Simulation summary

- Ti2VMn2Zn3 intermetallic (space group No. 38): DFT (PBEsol) (remark: doubtful; another spin order may be lower) magnetic moment 3.46 μB/formula unit
- InGa3O6 (indium gallium oxide) (space group No. 2): DFT (r2SCAN) magnetic moment 0.00 μB/formula unit
- Ba2NiRhBr (barium nickel rhodium bromide) (space group No. 187): r2SCAN+rVV10 magnetic moment 0.00 μB/formula unit
- CsLuCl4 (cesium lutetium chloride) (space group No. 13): r2SCAN+rVV10 magnetic moment 0.00 μB/formula unit